DFT results

[MPB, on r2SCAN with the gap of HSE06] AcAlO₃ in Pm3̄m: short-wavelength limit of anomalous group-velocity dispersion in a waveguide = 480 nm
[MPB, on r2SCAN+rVV10 with the gap of HSE06] SbSe2 in C2/m (remark: the shortest wavelength that was tried): short-wavelength limit of anomalous group-velocity dispersion in a waveguide = 1160 nm